| compound | space group | functional | result |
|---|---|---|---|
| Ba2MgIr4Ge4 | Cmcm | DFT-r2SCAN | energy above hull (E_hull) 0.0 meV atom⁻¹; cohesive energy 5.20 eV atom⁻¹; total density of states (TDOS) at E_F 0.40 per eV per atom; bare linear specific-heat coefficient γ_b 10.4 mJ/(mol K²); density 9.80 g/cm^3; formation energy E_f calculated with spin–orbit coupling (SOC) -0.664 eV atom⁻¹ |
| YNi₁₂ | I4/mmm, tetragonal | DFT-r2SCAN | energy above hull (E_hull) 46 meV atom⁻¹; cohesive energy 4.70 eV atom⁻¹; total density of states (TDOS) at E_F 1.47 per eV per atom; bare linear specific-heat coefficient γ_b 45.1 mJ/(mol K²); density 8.56 g/cm^3 |
| BaCu4O4 | P4/nbm | r2SCAN+U | energy above hull (E_hull) 107 meV atom⁻¹; total density of states (TDOS) at E_F 0.34 per eV per atom; bare linear specific-heat coefficient γ_b 7.29 mJ/(mol K²); density 5.73 g/cm^3 |
| SrCa₂LaCo | P4/mmm, tetragonal | DFT-r2SCAN | energy above hull (E_hull) 119 meV atom⁻¹; cohesive energy 2.84 eV atom⁻¹; total density of states (TDOS) at E_F 0.56 per eV per atom; bare linear specific-heat coefficient γ_b 6.65 mJ/(mol K²); density 3.31 g/cm^3 |
| LaCo2Si | P63/mmc | DFT-r2SCAN | energy above hull (E_hull) 102 meV atom⁻¹; cohesive energy 4.89 eV atom⁻¹; total density of states (TDOS) at E_F 0.80 per eV per atom; bare linear specific-heat coefficient γ_b 7.52 mJ/(mol K²); density 6.38 g/cm^3 |
| Nb₂Pd₄Pt | C2/m, monoclinic | DFT-r2SCAN | energy above hull (E_hull) 63 meV atom⁻¹; cohesive energy 5.46 eV atom⁻¹; total density of states (TDOS) at E_F 0.76 per eV per atom; bare linear specific-heat coefficient γ_b 12.46 mJ/(mol K²); density 12.3 g/cm^3; formation energy E_f calculated with spin–orbit coupling (SOC) -0.463 eV atom⁻¹ |
| BaPdCuAl | R3m | DFT-r2SCAN | energy above hull (E_hull) 8 meV atom⁻¹; cohesive energy 3.90 eV atom⁻¹; total density of states (TDOS) at E_F 0.63 per eV per atom; bare linear specific-heat coefficient γ_b 5.92 mJ/(mol K²); density 5.87 g/cm^3 |
| Sc₂RhPt₉ | P4/mmm, tetragonal | DFT-r2SCAN | energy above hull (E_hull) 28 meV atom⁻¹; cohesive energy 6.11 eV atom⁻¹; total density of states (TDOS) at E_F 0.88 per eV per atom; bare linear specific-heat coefficient γ_b 24.8 mJ/(mol K²); density 17.35 g/cm^3; formation energy E_f calculated with spin–orbit coupling (SOC) -0.708 eV atom⁻¹ |
| ScZr₃Ru₄ | R3̄m, rhombohedral | DFT-r2SCAN | energy above hull (E_hull) 0.0 meV atom⁻¹; cohesive energy 6.52 eV atom⁻¹; total density of states (TDOS) at E_F 0.26 per eV per atom; bare linear specific-heat coefficient γ_b 4.96 mJ/(mol K²); density 8.78 g/cm^3 |
| V₂WRh₉ | P4/mmm, tetragonal | DFT-r2SCAN | energy above hull (E_hull) 20 meV atom⁻¹; cohesive energy 5.88 eV atom⁻¹; total density of states (TDOS) at E_F 0.53 per eV per atom; bare linear specific-heat coefficient γ_b 15.1 mJ/(mol K²); density 12.27 g/cm^3; formation energy E_f calculated with spin–orbit coupling (SOC) -0.355 eV atom⁻¹ |
| Ca₂AlGe₂ | P4/mbm, tetragonal | DFT-r2SCAN | energy above hull (E_hull) 80 meV atom⁻¹; cohesive energy 3.68 eV atom⁻¹; total density of states (TDOS) at E_F 0.41 per eV per atom; bare linear specific-heat coefficient γ_b 4.85 mJ/(mol K²); density 3.76 g/cm^3 |
| GdYbRh₂B₂N₂ | P4mm, tetragonal | DFT-r2SCAN | energy above hull (E_hull) 0.0 meV atom⁻¹; cohesive energy 6.08 eV atom⁻¹; total density of states (TDOS) at E_F 0.67 per eV per atom; bare linear specific-heat coefficient γ_b 12.56 mJ/(mol K²); density 9.52 g/cm^3; formation energy E_f calculated with spin–orbit coupling (SOC) -1.226 eV atom⁻¹ |